Simulation summary

In/Cd2SeTe(110) by DFT-r2SCAN -> γ_int 0.0868 J m⁻²
EuVO4 (I41/amd) by DFT-r2SCAN -> calculated minimum direct band gap 0.53 eV
ScRh4Al3 (Pmmm, orthorhombic) by PET-OMat-S (machine-learned potential) -> compression modulus 175 GPa
chalcopyrite CdSnSb2 by DFT-r2SCAN -> V/N 35 Å³ per atom